* ScZn<sub>2</sub>Al (space group Amm2, #38): r²SCAN real part of the dielectric constant at a wavelength of 633 nm -5.1, imaginary part of the dielectric constant at a wavelength of 633 nm 20